Computed values

1. NiAs-type NiS: DFT-r2SCAN cell volume V (Z = 2) 52.67 Å³
2. Mn2Pt (space group I4/mmm): DFT-r2SCAN unit cell volume 89.58 Å³, number of atoms in the cell 6